Computed values

At the r²SCAN level, Cm2CF2 [P-3m1] shows a total moment μ_tot of 0.00 μB per formula unit.